Calculated properties

r2SCAN+SOC gives SrMgAg$_{2}$Ga$_{2}$ (space group P$\bar{3}$m1, #164) a unit-cell volume of 131.6 Å³ and a number of formula units Z of 1.
PBE gives CoPdSi2 (space group P21) a volume of the conventional unit cell of 100.6 Å³ and a number of atoms in the cell of 8.
r2SCAN predicts that LaMg$_{2}$AuGa (space group I4mm, #107) has a unit cell volume of 230.4 Å³, a number of atoms in the cell of 10 and a volume per atom of 23.04 Å³.
r2SCAN gives trigonal Li$_{2}$ZrF$_{6}$ a conventional cell volume (9 atoms) of 98.64 Å³.
r2SCAN+rVV10 gives C$_{12}$H$_{15}$O$_{2}$S$_{4}$Sb (space group P$\bar{1}$, #2) a unit cell volume of 791.5 Å³ and a number of atoms in the cell of 68.
r2SCAN predicts that La$_{4}$Ta$_{2}$O$_{11}$ (space group P$\bar{1}$, #2) has a unit-cell volume (Z = 2) of 493.8 Å³.
PBEsol predicts that 4H-BaRhO$_{3}$ has a unit-cell volume (20 atoms) of 268.6 Å³.
SevenNet-0 (machine-learned potential) gives K$_{3}$BiNb$_{2}$O$_{9}$ (space group P4mm, #99) a unit-cell volume of 210.6 Å³, a number of formula units Z of 1 and a volume per atom of 14.04 Å³.
optB86b-vdW predicts that Y$_{2}$CI$_{2}$ (space group R$\bar{3}$m, #166) has a unit cell volume (hexagonal axes, 15 atoms) of 399.6 Å³.
r2SCAN gives delta-LaB$_{3}$O$_{6}$ a volume of the unit cell of 364.0 Å³ and a number of atoms in the cell of 40.
WC gives Ti$_{6}$Ge$_{2}$Ta (space group P$\bar{6}$2m, #189) a unit-cell volume of 149.8 Å³, a number of atoms in the cell of 9 and a volume per atom of 16.65 Å³.
PBE predicts that alpha-Ti (space group P6$_{3}$/mmc, #194) has a unit cell volume of 34.59 Å³ and a number of atoms in the cell of 2.
r2SCAN predicts that Sc$_{2}$Hf$_{4}$In$_{3}$N$_{3}$ (space group C2/c, #15) has a unit cell volume (48 atoms) of 809.8 Å³ and a volume per atom of 16.87 Å³.
r2SCAN gives Mg3PI3 (space group Pm) a volume of the conventional unit cell of 242.7 Å³ and a number of formula units Z of 1.
r2SCAN+rVV10 gives PbAl$_{2}$B$_{2}$O$_{7}$ (space group R32, #155) a cell volume V (hexagonal axes) of 502.9 Å³, a number of formula units Z of 3 and a volume per atom of 13.97 Å³.
WC predicts that CoFe (space group Pm$\bar{3}$m, #221) has a volume of the conventional unit cell (2 atoms) of 22.07 Å³.
r2SCAN gives Co$_{3}$Ni$_{2}$Ga$_{4}$Ge$_{2}$ (space group Immm, #71) a unit cell volume (22 atoms) of 279.0 Å³ and a volume per atom of 12.68 Å³.
r2SCAN gives Pt$_{5}$IrGe$_{2}$Si (space group Amm2, #38) a unit cell volume of 274.6 Å³ and a number of formula units Z of 2.
r2SCAN gives BaZnO$_{2}$ (space group Cmcm, #63) a unit-cell volume of 247.8 Å³, a number of atoms in the cell of 16 and a volume per atom of 15.49 Å³.
LDA gives Ga$_{3}$AlP$_{2}$As$_{2}$ (space group R3m, #160) a conventional cell volume (hexagonal axes, 24 atoms) of 503.4 Å³.
r2SCAN+rVV10 gives Li$_{12}$HgCd$_{5}$S$_{12}$ (space group P$\bar{4}$2m, #111) a unit cell volume (30 atoms) of 576.3 Å³.
PBEsol gives Ni$_{3}$Ag$_{3}$Sn$_{2}$ (space group Pmm2, #25) a conventional cell volume of 122.2 Å³ and a number of formula units Z of 1.
r2SCAN+rVV10 predicts that KYTe$_{2}$ (space group R$\bar{3}$m, #166) has a cell volume (hexagonal axes, Z = 3) of 419.4 Å³.
r2SCAN predicts that fluorite-type GdH$_{2}$ has a volume of the unit cell of 147.7 Å³ and a number of atoms in the cell of 12.